Simulation summary

We ran r²SCAN+rVV10 on Pb4La2O7 in P-1 and found that its elastic constant (C24) is 1.1 GPa, its elastic constant (C25) is -1.6 GPa, its elastic constant (C26) is -2.2 GPa, its elastic constant (C34) is -0.4 GPa, its elastic constant (C35) is -0.8 GPa and its elastic constant (C36) is -3.7 GPa.
We ran r²SCAN+SOC on Ag2SeF6 in No. 12 and found that its valence spin splitting is 0.00 meV, its valence spin splitting coefficient α is 0.00 eV Å, its conduction spin splitting is 0.00 meV and its conduction spin splitting coefficient α is 0.00 eV Å.
We ran r²SCAN+rVV10 on AlSnSbTe in No. 160 and found that its density is 4.87 g/cm³, its energy above competing phases is 90 meV/atom and its cohesive energy is 3.30 eV/atom.
We ran DFT (r2SCAN) on CrCoB in Fmmm and found that its formation energy is -0.2 eV per atom.